DFT-r2SCAN predicts that Ca2Co7LuP3 (I-4m2) (remark: doubtful: the cell isn't fully relaxed) has a unit-cell volume of 380.1 Å³, a number of formula units Z of 2 and a volume per atom of 14.62 Å³. HSE06+D3 predicts that CuP3Si2 (Cmc21) has a unit-cell volume of 415.7 Å³ and a number of atoms in the cell of 24.